First-principles data

r²SCAN run on Au3Ga/amorphous ZrO2 (remark: a learned potential made the glass) finished: electrode work function (WF) after interface cleavage = 4.611 eV, work of separation W_sep without relaxation = 1.005 J/m^2
r²SCAN run on crystalline W3Zn/amorphous HfSiO4, interfacial oxygen 2 nm⁻² (remark: a learned potential made the glass) finished: electrode work function (WF) after interface cleavage = 4.688 eV, work of separation W_sep without relaxation = 1.729 J/m^2
r²SCAN run on crystalline CuTa/amorphous Al2O3, interfacial oxygen 2 nm⁻² (remark: a learned potential made the glass) finished: electrode work function (WF) after interface cleavage = 4.567 eV, work of separation W_sep without relaxation = 3.335 J/m^2
r²SCAN run on La3Pt/amorphous HfO2 (remark: a learned potential made the glass) finished: electrode work function (WF) after interface cleavage = 2.659 eV